Simulation summary

formula & space group & theory & result \\
\hline
MoTa$_{2}$Te$_{2}$ & I4/mmm & r²SCAN+rVV10 & unit cell volume 219.4 Å³; number of atoms in the cell 10 \\
GaPtBa & P2$_{1}$3 & r2SCAN & cell volume V (12 atoms) 324.6 Å³ \\
In$_{6}$PSb$_{5}$ & C222 & HSE06 & cell volume 799.8 Å³; number of atoms in the cell 24 \\
MgNaAs & P4/nmm & PBEsol & unit cell volume (Z = 2) 136.9 Å³; volume per atom 22.81 Å³ \\